Calculated properties

| compound | symmetry | method | result |
|---|---|---|---|
| orthorhombic Pd5Zr | Cmmm, #65 | r2SCAN | interband contribution to ε_2 at 3 eV 18; interband contribution to ε_2 at 5 eV 7.6 |
| hexagonal KMo3Te3 | P63/m, #176 | r2SCAN+rVV10 | interband contribution to ε_2 at 0.5 eV 0.00; interband contribution to ε_2 at 0.75 eV 0.21; interband contribution to ε_2 at 1 eV 0.17; interband contribution to ε_2 at 1.25 eV 3.2; interband contribution to ε_2 at 1.5 eV 6.1; interband contribution to ε_2 at 2 eV 8.2 |
| cubic AgCuMgSc | F-43m, #216 | r2SCAN | interband contribution to ε_2 at 0.5 eV 103; interband contribution to ε_2 at 0.75 eV 41; interband contribution to ε_2 at 1 eV 18; interband contribution to ε_2 at 1.25 eV 10; interband contribution to ε_2 at 1.5 eV 7.2; interband contribution to ε_2 at 2 eV 6.7 |
| tetragonal Au9CuMg2 | P4/mmm, #123 | r2SCAN | interband contribution to ε_2 at 0.5 eV 93; interband contribution to ε_2 at 0.75 eV 31; interband contribution to ε_2 at 1 eV 13; interband contribution to ε_2 at 1.25 eV 7.3; interband contribution to ε_2 at 1.5 eV 4.8; interband contribution to ε_2 at 2 eV 3.4 |
| orthorhombic CoIrMnNb | Pmmm, #47 | r2SCAN | interband contribution to ε_2 at 0.5 eV 22; interband contribution to ε_2 at 0.75 eV 18; interband contribution to ε_2 at 1 eV 27; interband contribution to ε_2 at 1.25 eV 26; interband contribution to ε_2 at 1.5 eV 25; interband contribution to ε_2 at 2 eV 23 |
| orthorhombic B4Ir5Sc2 | Fmmm, #69 | r2SCAN | interband contribution to ε_2 at 3 eV 15; interband contribution to ε_2 at 5 eV 9.6 |
| SrMgPt | Pnma | r2SCAN | interband contribution to ε_2 at 0.5 eV 39; interband contribution to ε_2 at 0.75 eV 33; interband contribution to ε_2 at 1 eV 24; interband contribution to ε_2 at 1.25 eV 28; interband contribution to ε_2 at 1.5 eV 26; interband contribution to ε_2 at 2 eV 15 |
| cubic BInTi3 | Pm-3m, #221 | r2SCAN | interband contribution to ε_2 at 0.5 eV 38; interband contribution to ε_2 at 0.75 eV 15; interband contribution to ε_2 at 1 eV 13; interband contribution to ε_2 at 1.25 eV 12; interband contribution to ε_2 at 1.5 eV 20; interband contribution to ε_2 at 2 eV 26 |
| Ca3YIn4 | P4/mmm | r2SCAN | interband contribution to ε_2 at 0.5 eV 36; interband contribution to ε_2 at 0.75 eV 25; interband contribution to ε_2 at 1 eV 21; interband contribution to ε_2 at 1.25 eV 20; interband contribution to ε_2 at 1.5 eV 19; interband contribution to ε_2 at 2 eV 20 |
| monoclinic Al5Zn7 | C2/m, #12 | r2SCAN | interband contribution to ε_2 at 3 eV 7.8; interband contribution to ε_2 at 5 eV 1.6 |
| orthorhombic BW3 | Cmcm, #63 | r2SCAN | interband contribution to ε_2 at 0.5 eV 74; interband contribution to ε_2 at 0.75 eV 59; interband contribution to ε_2 at 1 eV 44; interband contribution to ε_2 at 1.25 eV 35; interband contribution to ε_2 at 1.5 eV 29; interband contribution to ε_2 at 2 eV 27 |
| tetragonal AsHPaRu | P4/nmm, #129 | r2SCAN | interband contribution to ε_2 at 3 eV 20; interband contribution to ε_2 at 5 eV 11 |
| Mg2Pt3Zn | Cmmm | r2SCAN | interband contribution to ε_2 at 3 eV 11; interband contribution to ε_2 at 5 eV 5.6 |
| rhombohedral Al3Mg2Pd | R-3m, #166 | r2SCAN | interband contribution to ε_2 at 3 eV 12; interband contribution to ε_2 at 5 eV 5.1 |
| tetragonal B2Rh5Y3 | P4/mbm, #127 | r2SCAN | interband contribution to ε_2 at 3 eV 10; interband contribution to ε_2 at 5 eV 10 |
| orthorhombic B3Ir4Zn | Pmmm, #47 | r2SCAN | interband contribution to ε_2 at 0.5 eV 40; interband contribution to ε_2 at 0.75 eV 20; interband contribution to ε_2 at 1 eV 17; interband contribution to ε_2 at 1.25 eV 16; interband contribution to ε_2 at 1.5 eV 14; interband contribution to ε_2 at 2 eV 13 |
| monoclinic AsP2Pd8 | C2/m, #12 | r2SCAN | interband contribution to ε_2 at 3 eV 12; interband contribution to ε_2 at 5 eV 7.1 |
| orthorhombic NbSiV2 | Cmcm, #63 | r2SCAN | interband contribution to ε_2 at 3 eV 20; interband contribution to ε_2 at 5 eV 9.0 |
| orthorhombic Au4Mg2Y3 | Amm2, #38 | r2SCAN | interband contribution to ε_2 at 0.5 eV 90; interband contribution to ε_2 at 0.75 eV 46; interband contribution to ε_2 at 1 eV 31; interband contribution to ε_2 at 1.25 eV 23; interband contribution to ε_2 at 1.5 eV 17; interband contribution to ε_2 at 2 eV 17 |
| orthorhombic AlLa2Pt9 | Cmmm, #65 | r2SCAN | interband contribution to ε_2 at 3 eV 14; interband contribution to ε_2 at 5 eV 7.0 |
| tetragonal AsBaGeIr2 | I4mm, #107 | r2SCAN | interband contribution to ε_2 at 3 eV 9.6; interband contribution to ε_2 at 5 eV 7.8 |
| tetragonal B2CNi2U | I4/mmm, #139 | r2SCAN | interband contribution to ε_2 at 0.5 eV 91; interband contribution to ε_2 at 0.75 eV 56; interband contribution to ε_2 at 1 eV 37; interband contribution to ε_2 at 1.25 eV 27; interband contribution to ε_2 at 1.5 eV 24; interband contribution to ε_2 at 2 eV 19 |
| tetragonal BiMgZr | P4/nmm, #129 | r2SCAN | interband contribution to ε_2 at 3 eV 20; interband contribution to ε_2 at 5 eV 11 |
| PdIrTe6 | R-3 | r2SCAN+rVV10 | interband contribution to ε_2 at 3 eV 14; interband contribution to ε_2 at 5 eV 5.2 |
| hexagonal In3Rh9Si2Y3 | P-62m, #189 | r2SCAN | interband contribution to ε_2 at 0.5 eV 51; interband contribution to ε_2 at 0.75 eV 44; interband contribution to ε_2 at 1 eV 35; interband contribution to ε_2 at 1.25 eV 32; interband contribution to ε_2 at 1.5 eV 27; interband contribution to ε_2 at 2 eV 19 |
| tetragonal In3Te | I4/mmm, #139 | r2SCAN+rVV10 | interband contribution to ε_2 at 0.5 eV 56; interband contribution to ε_2 at 0.75 eV 69; interband contribution to ε_2 at 1 eV 65; interband contribution to ε_2 at 1.25 eV 59; interband contribution to ε_2 at 1.5 eV 43; interband contribution to ε_2 at 2 eV 34 |
| rhombohedral AgBiMg | R3m, #160 | r2SCAN+rVV10 | interband contribution to ε_2 at 0.5 eV 14; interband contribution to ε_2 at 0.75 eV 8.7; interband contribution to ε_2 at 1 eV 18; interband contribution to ε_2 at 1.25 eV 26; interband contribution to ε_2 at 1.5 eV 37; interband contribution to ε_2 at 2 eV 24 |
| rhombohedral AgAlIn2 | R3m, #160 | r2SCAN | interband contribution to ε_2 at 3 eV 7.7; interband contribution to ε_2 at 5 eV 1.5 |
| tetragonal Sb2SiZr5 | I4/mcm, #140 | r2SCAN | interband contribution to ε_2 at 3 eV 13; interband contribution to ε_2 at 5 eV 11 |
| monoclinic GeRh3Zr4 | Pm, #6 | r2SCAN | interband contribution to ε_2 at 3 eV 17; interband contribution to ε_2 at 5 eV 11 |
| Ni5GaB2 | Immm | r2SCAN | interband contribution to ε_2 at 0.5 eV 92; interband contribution to ε_2 at 0.75 eV 49; interband contribution to ε_2 at 1 eV 42; interband contribution to ε_2 at 1.25 eV 32; interband contribution to ε_2 at 1.5 eV 26; interband contribution to ε_2 at 2 eV 15 |
| orthorhombic Ba2PPd8 | Amm2, #38 | r2SCAN | interband contribution to ε_2 at 0.5 eV 42; interband contribution to ε_2 at 0.75 eV 34; interband contribution to ε_2 at 1 eV 30; interband contribution to ε_2 at 1.25 eV 28; interband contribution to ε_2 at 1.5 eV 22; interband contribution to ε_2 at 2 eV 19 |